## orthorhombic InScN2 (Pmc21)
r2SCAN meta-GGA results
unit cell volume: 120.1 Å³
number of atoms in the cell: 8
volume per atom: 15.01 Å³

## orthorhombic Pd6PtAu2Hg9 (Cmmm)
r2SCAN meta-GGA results
unit cell volume: 646.2 Å³
number of formula units Z: 2
volume per atom: 17.95 Å³

## Ba2ZrPtO6 (Fm-3m)
DFT (PBEsol) results
unit cell volume (Z = 4): 542.6 Å³

## cubic Cu3Ti (Fm-3m)
revTPSS results
unit cell volume: 199.2 Å³
number of atoms in the cell: 16

## triclinic Cu2HgSiS2TeSe (P1)
HSE06 hybrid DFT results
unit cell volume (Z = 1): 178.7 Å³

## tetragonal sodium lanthanum titanate (NaLaTi2O6) (I-42m)
HSE06 hybrid DFT results
unit cell volume: 228.0 Å³
number of atoms in the cell: 20
volume per atom: 11.40 Å³

## ScRu3Sn2 (P-3m1)
r2SCAN meta-GGA results
unit cell volume: 97.32 Å³
number of formula units Z: 1
volume per atom: 16.22 Å³

## orthorhombic zinc thioindate (ZnIn2S4) (Cmc21)
DFT (PBE) results
unit cell volume (28 atoms): 660.5 Å³
volume per atom: 23.59 Å³

## YTi2O5F (P21/m)
r2SCAN meta-GGA results
unit cell volume: 223.6 Å³
number of formula units Z: 2

## ScS2 (C2/m)
HSE06 hybrid DFT results
unit cell volume: 234.5 Å³
number of atoms in the cell: 12

## alpha-caesium antimony chloride (P321)
SevenNet-0+D3(BJ) (machine-learned potential) results
unit cell volume (14 atoms): 466.7 Å³

## orthorhombic CdHg2Se2Te (Cmc21)
MACE-MPA-0 (machine-learned potential) results
unit cell volume (Z = 4): 786.8 Å³

## Ag2HgSiSeTe3 (Cm)
r2SCAN meta-GGA results
unit cell volume (16 atoms): 481.5 Å³

## Au2Zn8Ga (C2/m)
r2SCAN meta-GGA results
unit cell volume: 336.6 Å³
number of formula units Z: 2

## LaPd2Al3 (P6/mmm)
r²SCAN+rVV10 results
unit cell volume: 110.5 Å³
number of atoms in the cell: 6

## triclinic PdVF7 (P-1)
r²SCAN+U results
unit cell volume (9 atoms): 116.8 Å³
volume per atom: 12.98 Å³

## monoclinic Na7Bi3O10 (C2)
r2SCAN meta-GGA results
unit cell volume (40 atoms): 530.0 Å³
volume per atom: 13.25 Å³

## orthorhombic PbCd2Te3 (Pmn21)
r2SCAN meta-GGA results
unit cell volume (Z = 2): 461.1 Å³

## monoclinic Mo19O48 (P2)
r²SCAN+U results
unit cell volume (Z = 1): 1209 Å³
volume per atom: 18.05 Å³

## trigonal BaCu2GeS4 (P3121)
DFT (PBEsol) results
unit cell volume: 502.8 Å³
number of atoms in the cell: 24

## cubic CsRbNb2N4 (F-43m)
PET-OMAD-S (machine-learned potential) results
unit cell volume: 696.0 Å³
number of atoms in the cell: 32

## monoclinic In2AsSb (Cm)
r2SCAN meta-GGA results
unit cell volume: 254.8 Å³
number of formula units Z: 2
volume per atom: 31.85 Å³

## W3Ga (Pm-3n)
TM results
unit cell volume: 122.2 Å³
number of atoms in the cell: 8

## tetragonal NbMo2WIr8Al4 (I4/mmm)
r2SCAN meta-GGA results
unit cell volume: 456.3 Å³
number of formula units Z: 2